| Formula | Symmetry | System | Theory | Remark | Result |
|---|---|---|---|---|---|
| rutile (titania) | - | hydrogen in an interstitial position complexed with a vacancy on the oxygen sublattice (H_i–V_O) | HSE | sensitive to the host's soft mode; v_O–H_i(+3) may not be converged | net spin moment (charge +3) 0 μB |
| rhombohedral Y2C(10-14) deposited on orthorhombic ScAlO3(100) | - | - | r²SCAN+rVV10 | this method failed a lab check: work of separation | work of separation 1.51 J/m² |
| amorphous Ge33.33O66.67 | - | germanium-site ruthenium (RuGe), site average | HSE | this method missed its lab check; a learned potential made the glass; only 1 of 6 sites gave a value | vertical level above valence band (charge -1 to -2) 6.44 eV; vertical level below conduction band (charge -1 to -2) -1.28 eV |
| HfPoSe4 | P2/m | - | HSE | - | theoretical layer band gap 1.95 eV |